Calculated properties

Formula  Symmetry  Theory  Net magnetic moment [μB/formula unit]
GdSeCl  Pmmn  r2SCAN+rVV10  0.00